Formula, Symmetry, Method, Heat capacity at constant pressure at 300 K by PBEsol [J/(mol K)], experimental value
Fe4ZnB4, P-4m2, "PBEsol, quasi-harmonic to first order, at constant pressure, with the electrons' part, if any", 171.9, -
Nb5B3C, Cmcm, "PBEsol, quasi-harmonic to first order, at constant pressure, with the electrons' part, if any", 174.6, -
NaZr2NbN4, Cmmm, "PBEsol, quasi-harmonic to first order, at constant pressure, with the electrons' part, if any", 160.8, -
D022 titanium trialuminide (TiAl3), -, "PBEsol, quasi-harmonic to first order, at constant pressure", 90.0, heat capacity 98.38 J/(mol K) (298 K)